Computed values

rhombohedral Rh₄Si₃P (R3, #146) | r2SCAN meta-GGA | net moment: 0.00 μB/formula unit
tetragonal BaZnSbF (P4/nmm, #129) | r2SCAN+rVV10 | total magnetic moment: 0.00 μB/formula unit
tetragonal RbPt₈Si₈ (P422, #89) | r2SCAN meta-GGA | net magnetic moment per formula unit: 0.00 μB
Ca5N6 (C2/m) | r2SCAN meta-GGA | total spin moment: 0.00 μB/formula unit